At the r²SCAN+rVV10 level, Tl2InPaTe4 (P2/m, no. 10) shows an electrons per atom (filled shells, Pa 6d) of 2.7, an electrons per atom (filled shells, Pa 5f) of 1.7, a band centre from the Fermi level (filled shells, Pa 5f) of -1.11 eV, an electrons per atom (filled shells, Te 5s) of 1.7, a band centre from the Fermi level (filled shells, Te 5s) of -11.21 eV and an electrons per atom (filled shells, Te 5p) of 4.2.